DFT results

We ran r2SCAN meta-GGA on orthorhombic CCo2 [Pnnm] and found that its per-axis rms displacement of Co atoms from equilibrium at 0 K is 0.038 Å and its per-axis rms displacement of C atoms from equilibrium at 0 K is 0.053 Å.
When monoclinic O6Sr2TaTm [P2_1/c] is calculated with r2SCAN meta-GGA, the per-axis rms displacement of Sr atoms from equilibrium at 0 K is 0.041 Å, the per-axis rms displacement of Tm atoms from equilibrium at 0 K is 0.028 Å, the per-axis rms displacement of Ta atoms from equilibrium at 0 K is 0.026 Å and the per-axis rms displacement of O atoms from equilibrium at 0 K is 0.059 Å.